1. Ga3Nb3N8 in Pm: rev-vdW-DF2 cell volume V 197.1 Å³, number of formula units Z 1
2. zinc-blende AlAs in F-43m: GFN1-xTB (tight binding) cell volume V (8 atoms) 173.7 Å³
3. Cs2ZnBrCl3 in Pnma, #62: HSEsol cell volume V (Z = 4) 941.4 Å³
4. MgBiO3 in R-3: BEEF-vdW conventional cell volume (hexagonal axes) 423.6 Å³, number of atoms in the cell 30, volume per atom 14.12 Å³
5. ScIrCo4 in F-43m: GGA-PBEsol unit-cell volume 295.9 Å³, number of formula units Z 4, volume per atom 12.33 Å³
6. TiGe in Pnma, #62: r²SCAN unit cell volume 127.5 Å³, number of formula units Z 4
7. ordered Al0.25Ga0.75As in Cm, #8: LDA unit cell volume (16 atoms) 355.2 Å³
8. SrHI3O9 in P2_1/c, #14: r²SCAN unit cell volume (Z = 4) 838.9 Å³